Computed values

Within r2SCAN+SOC, Nb₂TaVC₂ (space group No. 8) is found to have a density of states within about 0.2 eV of the Fermi energy of 0.315 states/eV per atom.

Within AM05, Ta₂GaC MAX phase (biaxially strained by +1.2% in the (0001) plane) is found to have a density of states within about 0.2 eV of the Fermi energy of 0.392 states/eV per atom, an energy difference ΔE with respect to the unstrained lattice of 3.743 meV per atom and a ⟨σ_∥⟩ (tension positive) of 3.676 GPa.

TiNb2Mo3 (space group Cmm2) (+3.6% biaxial strain in the (100) plane) was studied in TPSS, where its density of states within about 0.2 eV of the Fermi energy equals 1.074 states/eV per atom.

Within PBEsol, LaTaSbO₆ (space group No. 149) is found to have a density of states within about 0.2 eV of the Fermi energy of 0.466 states/eV per atom.